DFT results

Q: What does r2SCAN+U give for LiFeMo2O8 in P-1?
A: The elastic modulus c$_{44}$ is 25.9 GPa, the elastic modulus c$_{55}$ is 35.2 GPa, the elastic modulus c$_{66}$ is 28.9 GPa, the elastic modulus c$_{14}$ is 6.0 GPa, the elastic modulus c$_{15}$ is 2.6 GPa and the elastic modulus c$_{16}$ is -5.5 GPa.

Q: What does r2SCAN+rVV10 give for strontium zinc tin selenide (SrZnSnSe$_{4}$) in No. 43?
A: The formation energy from the elements is -1.10 eV/atom.

Q: What does r²SCAN give for HoMo3B7 in Pnma?
A: The bare plasma frequency ω$_{pl}$ is 2.87 eV, the square root of the mean-square Fermi velocity is 3.72 ×10⁵ m/s, the resistivity–mean free path product (ρλ) is 23.4 ×10⁻¹⁶ Ω m², the lowest Drude plasma frequency is 2.29 eV, the largest intraband plasma frequency is 3.42 eV and the resistivity–mean free path product along the best axis is 16.3 ×10⁻¹⁶ Ω m².

Q: What does SevenNet-0 (machine-learned potential) give for lead cadmium telluride (PbCd$_{5}$Te$_{6}$) in No. 146 (remark: without LO-TO splitting)?
A: The highest-frequency Γ mode without LO–TO splitting is 136 cm-1.

Q: What does r²SCAN give for BaMgAg2In2 in P-3m1?
A: The density of states at the Fermi level is 0.45 per eV per atom.

Q: What does r²SCAN give for V$_{4}$CN in No. 12?
A: The mean atomic volume is 10.6 A^3/atom.

Q: What does r²SCAN give for calcium zirconium selenide (Ca$_{6}$ZrSe$_{8}$) in No. 225?
A: The softest optical mode frequency at q = 0 (negative if unstable) is 78.54 cm-1.

Task: estimate the r²SCAN result for ordered In$_{0.5}$Ga$_{0.5}$VO$_{4}$ in No. 3 (SL with (m, n) = (1, 1)).
Answer: In–neighbour distance averaged over the 6 closest atoms 2.148 Å and Ga–neighbour distance averaged over the 6 closest atoms 2.024 Å

Q: What does r²SCAN give for a neutral Nb vacancy in Nb2GaC MAX phase in P63/mmc (Nb-rich)?
A: The formation energy before geometry optimization is 3.83 eV and the change in total magnetic moment is 0.0 μB.

Task: estimate the r²SCAN result for Ar migration by the interstitial mechanism in AlAs (zinc-blende, charge 0).
Answer: 3D migration barrier 1.16 eV

Task: estimate the r²SCAN result for praseodymium scandium germanide (PrScGe) in No. 139.
Answer: bare plasma frequency ω$_{pl}$ 2.20 eV, square root of the mean-square Fermi velocity 3.09 ×10⁵ m/s, resistivity–mean free path product (ρλ) 33.9 ×10⁻¹⁶ Ω m², lowest Drude plasma frequency 1.50 eV, largest intraband plasma frequency 2.47 eV and resistivity–mean free path product along the best axis 26.7 ×10⁻¹⁶ Ω m²

Q: What does PBEsol give for ordered BaAl$_{0.5}$Ga$_{1.5}$Te$_{4}$ in No. 111?
A: The hole effective mass (harmonic mean over directions) is 0.278 m_0, the frequency of the highest optical mode at Γ in the computed cell is 320.8 cm-1, the alloy formation enthalpy from the P4/nbm parent compounds BaAl$_{2}$Te$_{4}$ and BaGa$_{2}$Te$_{4}$ is 0.161 meV atom⁻¹, the Hill-averaged shear modulus G$_{H}$ is 13.92 GPa, the Young's modulus (Voigt–Reuss–Hill average) is 35.15 GPa and the Poisson's ratio ν$_{H}$ in the Hill approximation is 0.262.

Q: What does r²SCAN give for Sc2CrRu3 in P63/mmc?
A: The principal component of the electric field gradient at the scandium site is 0.11 ×10²¹ V/m², the EFG asymmetry parameter η at the Sc site is 0.00, the Sc quadrupolar coupling constant C$_{Q}$ (absolute value) is 0.581 MHz, the maximum scandium nuclear quadrupole resonance (NQR) frequency is 0.124 MHz, the principal component of the electric field gradient at the chromium site is -3.17 ×10²¹ V/m² and the EFG asymmetry parameter η at the Cr site is 0.00.

Q: What does LDA give for ZnCuO2 in P4/mmm?
A: The near-Fermi-level density of states (DOS, window half-width ≈ 0.4 eV) is 0.360 states/eV per atom.

Task: estimate the r²SCAN result for the Ba-In-Ga compound BaIn$_{4}$Ga in No. 63.
Answer: density of states at the Fermi level 0.43 per eV per atom

Q: What does r2SCAN shifted to the HSE06 gap give for yttrium niobium sulfide (YNb$_{3}$S$_{6}$) in No. 193?
A: The RI at 589 nm (polarization ⊥ c) is 5.00 and the refractive index n$_{c}$ at 589 nm is 3.36.

Task: estimate the HSE06 result for rubidium iron oxide (Rb$_{4}$Fe$_{2}$O$_{5}$) in No. 15.
Answer: maximum absolute site-projected moment within Fe spheres 3.64 μB and maximum absolute site-projected moment within O spheres 0.25 μB

Q: What does phonons at Γ and the response to a field (r2SCAN+rVV10) give for ordered PbSe$_{0.5}$S$_{0.5}$ in No. 166 (temperature: 600, bands: hse06, carriers: holes, doping: 19)?
A: The ε$_{static}$ as supplied to AMSET is 206.3 and the effective polar optical phonon energy is 23 meV.

Q: What does vdW-DF3-opt1 give for the (010) facet of Au$_{2}$GeBi$_{2}$ in No. 2 (18.0-Å-thick slab) (remark: doubtful: it includes the strain energy of another functional's geometry)?
A: The E$_{surf}$ is 0.70 J/m2.

Q: What does r²SCAN give for the (001) facet of lithium niobium oxide (LiNb$_{8}$O$_{10}$) in No. 141?
A: The E$_{vac}$ − E$_{F}$ is 3.43 eV.

Task: estimate the r2SCAN+rVV10 result for Sr2CaTe3 in P-3m1 (at 300 K).
Answer: phonon frequency below which 50% of the heat is carried 56 cm-1 and phonon frequency below which 90% of the heat is carried 93 cm-1

Task: estimate the r²SCAN result for Ba3Zn2Ge2 in C2/m.
Answer: absorption cross section per unit volume of a small sphere in water from 400 to 700 nm 17 μm²/μm³ and absorption cross section per unit volume of a small sphere in water from 700 to 1350 nm 6.7 μm²/μm³

Task: estimate the r2SCAN with HSE06 band edges result for N$_{O}$ in barium magnesium molybdenum oxide (Ba$_{2}$MgMoO$_{6}$) in No. 225 (remark: further charges may be stable).
Answer: ZPL energy for electron capture by the 0 charge state 1.98 eV, d$_{FC}$ (electron capture, initial charge state 0) 1.28 eV, ⟨ħω⟩ (e⁻ capture, initial q = 0) 57 meV, lower bound on the electron–phonon coupling strength (Huang–Rhys S) for electron capture at defect charge 0 22.5 and classical electron capture barrier ΔE$_{b}$ (initial charge 0) 0.10 eV

Task: estimate the r²SCAN result for barium silver oxide (BaAgO$_{2}$) in No. 123.
Answer: modulus of elasticity in shear 51 GPa and E-modulus 129 GPa